First-principles data

Sc6RhAg5 (Cmmm) by DFT-r2SCAN -> plasma frequency 4.34 eV, rms Fermi velocity 4.51 ×10⁵ m/s, resistivity times mean free path 12.6 ×10⁻¹⁶ Ω m², lowest plasma frequency 3.78 eV, highest plasma frequency 4.95 eV, resistivity times mean free path along best axis 10.2 ×10⁻¹⁶ Ω m²
ordered GeTe0.25Se0.75 (R3m) by r2SCAN+rVV10 -> mean Bader charge (Ge) 0.61 e, mean Bader charge (Te) -0.38 e, mean Bader charge (Se) -0.68 e
nickel monophosphide (I4/mmm), spin-unpolarized by r2SCAN+rVV10 -> formation energy -0.37 eV per atom
Y2HfO5 (Cmcm) by DFT-r2SCAN -> mean electron effective mass 0.53 electron masses
CePO4 (P21/c) by PBE+D3 -> elastic constant C33 174 GPa, elastic constant C44 48.9 GPa, elastic constant C66 43.8 GPa
LaSc(AsO4)2 (P-3m1) by r2SCAN shifted to the HSE06 gap -> refractive index at 589 nm (across c) 1.79, refractive index at 589 nm (along c) 1.82
Ca2Ge3 (Cmcm) by DFT-r2SCAN -> reflectance (450 nm) 41 %, reflectance (550 nm) 43 %, reflectance (633 nm) 43 %, reflectance (650 nm) 43 %
NaGa3Te5 (R32) by r2SCAN + SOC -> valence spin splitting 0.00 meV, valence spin splitting coefficient α 0.10 eV Å, conduction spin splitting 76 meV
HgNb2Te4 (P3m1) by r2SCAN+rVV10 -> sizes of spin moments (with spin-orbit coupling, Nb) 0.57 μB
MgBeGe2P4 (I-4) by DFT-r2SCAN -> volume 19.7 Å³ per atom
Y3BiRu4O14 (R-3m) by r2SCAN shifted to the HSE06 gap -> refractive index at 589 nm (across c) 2.70, refractive index at 589 nm (along c) 2.66
LaCo2AlC (Cmcm) by DFT-r2SCAN -> bulk modulus 93 GPa
ZrSnSi2O8 (I-4), (001)-plane biaxial strain: +1.5% by MS-B86bl -> energy relative to the unstrained cell 5.507 meV/atom, mean in-plane stress, positive in tension 6.291 GPa
tetragonal Sn (110)/tetragonal HfO2 (101) interface by r2SCAN+rVV10 (remark: this method failed a lab check: work of separation) -> work of separation 0.55 J/m²
SrRuN3 (P2/m) by DFT-r2SCAN -> reflectance (450 nm) 46 %, reflectance (550 nm) 43 %, reflectance (633 nm) 41 %, reflectance (650 nm) 41 %
La2PdSi2 (C2/m) by DFT-r2SCAN -> elastic constant (C44) 41.1 GPa, elastic constant (C55) 38.4 GPa, elastic constant (C66) 30.5 GPa, elastic constant (C15) -4.8 GPa, elastic constant (C25) -7.7 GPa, elastic constant (C35) -22.7 GPa